Compound	Theory	Unrelaxed work of separation [J/m²]	Spacing [Å]	Work function of the contact [eV]	Change of vacuum level on adding the sheet [eV]
IrTe2/ML WSSe (Se side down)	r2SCAN+rVV10	0.323	3.448	5.098	0.335